DFT results

According to r²SCAN+rVV10, I41/amd Mo2N(100) on P6/mmm YSi2(10-10) has a work of separation of 3.39 J m-2, a d_min (film–substrate) of 1.95 Å and a work function of Mo2N minus that of YSi2 of -0.51 eV.
According to r²SCAN+rVV10, the Zr(0001) [P6_3/mmc]/Ba2ZnO3(010) [C2/c] interface (remark: this method failed a lab check: work of separation) has a work of separation of 1.15 J m-2.
According to r²SCAN+rVV10, F-43m CdS(110) on P-43m Cu3NbSe4(110) has a work of separation of 0.740 J m-2, a d_min (film–substrate) of 2.19 Å and an interfacial dipole of 0.151 eV.
At the r²SCAN+rVV10 level, P63/mmc TaS2(0001) on Pmmn Cu3Sn(021) shows a work of separation of 1.01 J m-2, a d_min (film–substrate) of 2.27 Å and a work function of TaS2 minus that of Cu3Sn of 1.55 eV.
According to r²SCAN+rVV10, the YB6(110) [Pm-3m]/PbTiO3(100) [Pm-3m] interface (remark: this method failed a lab check: work of separation) has a work of separation of 2.19 J m-2.
According to r²SCAN+rVV10, the GdGaO3(110) [Pnma]/NbBO4(110) [I4_1/amd] interface has a work of separation of 1.36 J m-2, a d_min (film–substrate) of 1.96 Å and an interfacial dipole of -1.66 eV.
According to r²SCAN+rVV10, the Ni3Sn4(001) [C2/m]/MgO(100) [Fm-3m] interface (remark: this method failed a lab check: work of separation) has a work of separation of 0.869 J m-2.
At the r²SCAN+rVV10 level, Fm-3m SrF2(110) on Pnma ScAlO3(001), fit 2 shows a work of separation of 1.07 J m-2, a d_min (film–substrate) of 2.01 Å and an interfacial dipole of -2.24 eV.
According to r²SCAN+rVV10, Pnnm CrB4(101) on R-3m LaCuO2(01-12) (remark: this method failed a lab check: work of separation) has a work of separation of 1.37 J m-2.
According to r²SCAN+rVV10, I41/amd ScVO4(110) on Pmn21 Cu2HgSiS4(110) has a work of separation of 0.407 J m-2, a d_min (film–substrate) of 2.09 Å and an interfacial dipole of 0.289 eV.
At the r²SCAN+rVV10 level, the CoF2(110) [P4_2/mnm]/4H SiC(10-10) interface shows a work of separation of 2.16 J m-2, a d_min (film–substrate) of 1.62 Å and an interfacial dipole of 0.376 eV.
According to r²SCAN+rVV10, the Bi12GeO20(100) [I23]/GaN(100) [F-43m] interface has a work of separation of 2.93 J m-2, a d_min (film–substrate) of 1.84 Å and an interfacial dipole of -4.00 eV.
At the r²SCAN+rVV10 level, the ThN(100) [Fm-3m]/MgS(100) [Fm-3m] interface, lattice match 2 (remark: this method failed a lab check: work of separation) shows a work of separation of 0.822 J m-2.
At the r²SCAN+rVV10 level, the TaSe3(001) [P2_1/m]/Bi2O2Se(103) [I4/mmm] interface (remark: this method failed a lab check: work of separation) shows a work of separation of 0.38 J m-2.
According to r²SCAN+rVV10, the Bi2SiO5(100) [Cmc2_1]/GaN(11-20) [P6_3mc] interface has a work of separation of 2.71 J m-2, a d_min (film–substrate) of 1.89 Å and an interfacial dipole of 0.565 eV.
According to r²SCAN+rVV10, the Pt(100) [Fm-3m]/BaTiO3(100) [Amm2] interface (remark: this method failed a lab check: work of separation) has a work of separation of 2.09 J m-2.
According to r²SCAN+rVV10, the SiGe(110) [F-43m]/NdS2(100) [P2_1/c] interface has a work of separation of 1.01 J m-2, a d_min (film–substrate) of 2.28 Å and an interfacial dipole of 0.04 eV.
According to r²SCAN+rVV10, I4/mmm TiAl3(001) on P-6m2 ZrTe(10-10) has a work of separation of 2.00 J m-2, a d_min (film–substrate) of 2.85 Å and a work function of TiAl3 minus that of ZrTe of -0.31 eV.
At the r²SCAN+rVV10 level, the TiAl(110) [P4/mmm]/SrNbO3(010) [Pnma] interface shows a work of separation of 2.83 J m-2, a d_min (film–substrate) of 1.91 Å and a work function of TiAl minus that of SrNbO3 of 2.24 eV.
At the r²SCAN+rVV10 level, Pm-3m MgAu(100) on Fm-3m ZrN(100) shows a work of separation of 2.16 J m-2, a d_min (film–substrate) of 2.16 Å and a work function of MgAu minus that of ZrN of 1.35 eV.
According to r²SCAN+rVV10, Ta(110) on ZrN(001) (rock salt structure) has a work of separation of 3.32 J m-2, a work of adhesion (lesser of the work of separation and twice the metal surface energy) of 3.32 J m-2, a contact angle (CA) of 80.8 ° and an equilibrium interface separation deq of 2.19 Å.
According to r²SCAN+rVV10, the Ca4P2O(001) [I4/mmm]/CdSe(110) [F-43m] interface has a work of separation of 0.61 J m-2, a d_min (film–substrate) of 2.64 Å and an interfacial dipole of -1.60 eV.
According to r²SCAN+rVV10, the HgF2(100) [Fm-3m]/MoSe2(0001) [P6_3/mmc] interface, lattice match 2 has a work of separation of 0.388 J m-2 and a d_min (film–substrate) of 2.95 Å.
According to r²SCAN+rVV10, Ir(001) in contact with TiO2(101) (anatase type) (remark: this method failed a lab check: a work of adhesion's change between two substrates) has a work of separation of 1.39 J m-2, a work of adhesion (lesser of the work of separation and twice the metal surface energy) of 1.39 J m-2 and a contact angle (CA) of 128 °.